Calculated properties

Boltzmann equation in r2SCAN predicts that BeMgS₂ [No. 122] (temperature: 300) has an isotropic average of the lattice thermal conductivity at 300 K at the r2SCAN level of 24.2 W/(m K), a r2SCAN BTE phonon thermal conductivity κph in the direction of poorest heat conduction at 300 K of 21.45 W/(m K), a ratio of maximum to minimum directional lattice thermal conductivity at 300 K from the Boltzmann transport equation with the r2SCAN functional of 1.19, an average phonon broadening relative to mode frequency at 300 K from the BTE with the r2SCAN functional of 0.59 % and a coherence fraction κC/(κP + κC) at 300 K from r2SCAN BTE calculations of 1.01 %.